First-principles data

LiScO2 (I-42d); PBEsol; conventional cell volume 196.0 Å³; number of formula units Z 4
LaPdSb (F-43m, #216); r2SCAN+rVV10; volume of the conventional unit cell (Z = 4) 314.2 Å³; volume per atom 26.18 Å³
Ge4Na3Rh4 (I-43m, #217); r2SCAN; volume of the unit cell 421.7 Å³; number of formula units Z 2; volume per atom 19.17 Å³
Sc3Sb2 (R-3m); LDA; unit cell volume (hexagonal axes) 722.9 Å³; number of formula units Z 6; volume per atom 24.10 Å³
Bi2O7Sr2 (Imma, #74); r2SCAN; unit cell volume (Z = 4) 666.7 Å³
rock-salt AsLa; LAK; volume of the conventional unit cell 247.5 Å³; number of formula units Z 4; volume per atom 30.93 Å³
hexagonal close-packed Pd; SevenNet-l3i5 (machine-learned potential); conventional cell volume 31.01 Å³; number of atoms in the cell 2; volume per atom 15.50 Å³
Ta2Tc3Zr (P-3m1, #164); r2SCAN; volume of the conventional unit cell 98.52 Å³; number of atoms in the cell 6
LiPd72Si23 (P1); r2SCAN; conventional cell volume (Z = 1) 1389 Å³; volume per atom 14.47 Å³
HKS (P21/m, #11); r2SCAN+rVV10; unit cell volume (Z = 2) 134.5 Å³
D022 Al3Ti (I4/mmm, #139); r2SCAN; unit cell volume (Z = 2) 124.9 Å³
Ba4Bi4CaSr3 (I-42m, #121); PET-OMat-S (machine-learned potential); unit cell volume 1027 Å³; number of formula units Z 2
NiPd2PtSi4 (Pm, #6); PBE; unit cell volume (Z = 1) 115.7 Å³
Al2PSb (P3m1); PBE; unit-cell volume 100.8 Å³; number of formula units Z 1
TiAuIn (Cmcm); r2SCAN+D3(BJ)+SOC; unit cell volume 216.3 Å³; number of formula units Z 4; volume per atom 18.02 Å³
Al3As5In2 (Imm2, #44); TM; cell volume 491.3 Å³; number of formula units Z 2
Bi3Sc6Se2Te (C2/m, #12); r2SCAN; cell volume V (Z = 2) 587.7 Å³
GdCd2 (P6/mmm); r2SCAN; volume of the conventional unit cell 73.70 Å³; number of atoms in the cell 3
SeTe5Zn6 (I222, #23); PBEsol; unit cell volume 579.3 Å³; number of atoms in the cell 24; volume per atom 24.14 Å³
Al2Ru (I4/mmm, #139); vdW-DF-C09; volume of the conventional unit cell (6 atoms) 83.49 Å³; volume per atom 13.91 Å³
AlBaGaSe4 (P4/nbm, #125); rMS-RPBEl; volume of the conventional unit cell 429.9 Å³; number of atoms in the cell 14
Mo2Si3Ti (Amm2, #38); r2SCAN; unit-cell volume 170.3 Å³; number of formula units Z 2
AgCdPPd4 (P4/mmm, #123); PBEsol; volume of the conventional unit cell (7 atoms) 107.9 Å³
Al2Nd2O7Sr (I4/mmm, #139); r2SCAN+rVV10; conventional cell volume (24 atoms) 278.4 Å³